Calculated properties

CaCuSi2 (P21/m); r²SCAN; energy of the cheapest swap of two unlike atoms: 0.68 eV
HfAuAl intermetallic (No. 216), elements: metals; r²SCAN; energy of the cheapest swap of two unlike atoms: 2.49 eV
Sc4GeTe4 (C2/m); r2SCAN+rVV10; energy of the cheapest swap of two unlike atoms: 1.11 eV
terbium magnesium germanide Tb2MgGe2 (No. 127), elements: metals; PBEsol; energy of the cheapest swap of two unlike atoms: 2.03 eV
Al3AgAs2Te2 (No. 115); r2SCAN+rVV10; energy of the cheapest swap of two unlike atoms: 0.95 eV
CuMgInTe3 (I-42d), elements: metals; r²SCAN; energy of the cheapest swap of two unlike atoms: 0.22 eV
lithium magnesium tungsten oxide Li2Mg2W2O9 (No. 165), elements: metals; r²SCAN; energy of the cheapest swap of two unlike atoms: -0.09 eV